Computed values

According to PBE, cubic Sc4Ir7Ge6 [Im-3m] has a magnetic moment of 0.00 μB/formula unit.
According to N12, MnCoGe [Pnma] has a net moment per formula unit of 3.68 μB.
At the r2SCAN+U level, tetragonal FePaGe2O8 [I-4m2] shows a total magnetization per formula unit of 0.00 μ_B.
At the r²SCAN level, monoclinic IrGe3P3 [Cm] shows a total magnetization per formula unit of 0.00 μ_B.
At the r²SCAN level, orthorhombic DyAg7Al5 [Imm2] (remark: 4f moments left out) shows a magnetic moment of 0.00 μB/formula unit.
At the HSE06 level, tetragonal Ag2CdO2 [P4_12_12] shows a net moment of 0.00 μB/formula unit.
At the r²SCAN level, rhombohedral scandium(III) telluride [R-3m] shows a total magnetization per formula unit of 0.00 μ_B.
According to PBEsol, monoclinic HfTiV2O8 [Cm] (remark: another spin order may be lower) has a total magnetic moment per formula unit of 2.00 μB.
At the LDA level, tetragonal CoPd [P4/mmm] shows a total spin moment of 2.17 μB/formula unit.
At the r2SCAN+U level, monoclinic LuFe2O4 [Pm] shows a magnetic moment of 0.00 μB per formula unit.
According to r2SCAN+rVV10, monoclinic rubidium tetrabromozincate [P2_1/m] has a total magnetic moment of 0.00 μB per formula unit.
At the LDA level, trigonal KRhAu3C6N6 [P312] (remark: another spin order may be lower) shows a net moment per formula unit of 0.86 μB.
According to PBEsol, triclinic AgMnInTe3 [P1] has a total magnetic moment of 0.00 μB per formula unit.
At the AM05 level, TaMnGa2 [Cmmm] (remark: another spin order may be lower) shows a net magnetic moment of 2.65 μB per formula unit.
At the r2SCAN+rVV10 level, tetragonal Ag2BeSiS4 [I-4] shows a total spin moment per formula unit of 0.00 μB.
According to r2SCAN+U, monoclinic La2TbTiO6 [P2_1/c] (remark: 4f moments left out) has a total magnetic moment of 0.00 μB per formula unit.